Calculated properties

Compound & Space group & System & Method & V/N [Å3/atom] \\
\hline
Cs2AgCl7 & I4/mmm & +0.8% [001] uniaxial strain & PBEsol & 29.9 \\
Fe3CoPtNi5 & Pm & - & PBEsol & 11.2 \\